Computed values

Formula & Symmetry & System & Method & Remark & Result \\
\hline
Ru2ZrGe & Fm-3m & - & r2SCAN & - & C$_{11}$ 386 GPa; C$_{12}$ 141 GPa; C$_{44}$ 97.0 GPa \\
Ba$_{4}$HIN$_{2}$ & R$\bar{3}$m, no. 166 & ε = +2.25% along [0001], all other strain components zero & HSE06 & - & calculated smallest valence-to-conduction band gap at the same k-point 2.136 eV \\
Ba$_{3}$Pt$_{4}$Zn$_{7}$ & P$\bar{1}$, no. 2 & neutral native Zn interstitial (Zn$_{i}$), 28-atom cell, μ$_{i}$ = μ$_{i}$(pure element) & HSE06 & doubtful: it includes the strain energy of another functional's geometry & formation energy 0.63 eV \\
YFe4Al8 & I4/mmm & - & r2SCAN & - & logarithmic derivative of the magnetic moment with respect to volume 1.56; bulk modulus (K) 117 GPa \\
La$_{2}$Pd$_{2}$Si & Immm, no. 71 & - & PBEsol & - & polycrystalline transverse sound velocity 1.908 km/s; Debye temperature Θ$_{D}$ from the average sound velocity 230.1 K \\
half-Heusler CoHfSb & F$\bar{4}$3m, no. 216 & O substitutional on Sb (O$_{Sb}$) & r²SCAN with HSE06 band edges & further charges may be stable & number of singly occupied orbitals in the 0 charge state 1; number of singly occupied orbitals in the -1 charge state 0.00; number of singly occupied orbitals in the -2 charge state 1; number of singly occupied orbitals in the -3 charge state 0.00 \\
MgSb2Se4 & C2/m & - & r²SCAN+rVV10 & - & bulk modulus B$_{0}$ 20 GPa \\
C$_{12}$H$_{24}$B$_{2}$F$_{8}$Na$_{5}$NdO$_{21}$ & R32, no. 155 & - & r²SCAN+rVV10 & - & cell volume per atom 9.8 Å3/atom \\